Calculated properties

HSE06 hybrid DFT gives electrons trapped by the film itself in a-ZrO2 (remark: this method missed its lab check; a learned potential made the glass) a σ of the vertical level E − EV over sites, q = -1 → 0 of 0.10 eV and a σ of the vertical level E − EV over sites, q = -2 → -1 of 0.22 eV.
HSE06 hybrid DFT predicts that interstitial Cl in amorphous Zr2Al2O7 (remark: this method missed its lab check; a learned potential made the glass; only 2 of 6 sites gave a value) has a σ of the vertical level E − EV over sites, q = +1 → 0 of 0.16 eV.
HSE06 hybrid DFT predicts that C at an interstitial site in a-Si4N2O5 (remark: this method missed its lab check in oxides; a learned potential made the glass; HSE06 spreads holes too much in silica) has a σ of the vertical level E − EV over sites, q = +2 → +1 of 0.20 eV, a σ of the vertical level E − EV over sites, q = +1 → 0 of 1.25 eV, a σ of the vertical level E − EV over sites, q = 0 → +1 of 0.52 eV, a σ of the vertical level E − EV over sites, q = 0 → -1 of 0.38 eV, a σ of the vertical level E − EV over sites, q = -1 → 0 of 1.10 eV and a σ of the vertical level E − EV over sites, q = -2 → -1 of 0.85 eV.
HSE06 hybrid DFT predicts that O vacancy in amorphous SrTiO3 (remark: this method missed its lab check; a learned potential made the glass) has a σ of the vertical level E − EV over sites, q = +1 → +2 of 0.17 eV.
HSE06 hybrid DFT predicts that a Si-on-O antisite in a-Hf2Si2N2O5 (remark: this method missed its lab check in oxides; a learned potential made the glass; only 2 of 6 sites gave a value) has a σ of the vertical level E − EV over sites, q = 0 → -1 of 0.30 eV.
HSE06 hybrid DFT predicts that Ag at an interstitial site in a-InGaZnO4 (remark: this method missed its lab check; a learned potential made the glass) has a σ of the vertical level E − EV over sites, q = +2 → +1 of 0.43 eV.